First-principles data

## monoclinic Ag2Mo2O7 (P21/c), gap: HSE06, wavelength: 589, thickness: 500
an independent-particle absorption spectrum with spin-orbit coupling (r²SCAN, with HSE06's shift) results
calculated blueshift of the optical absorption onset from the electronic band gap, spin–orbit effects included: 0.04 eV
n(589 nm) with SOC: 2.49
Δn (589 nm, with SOC): 0.046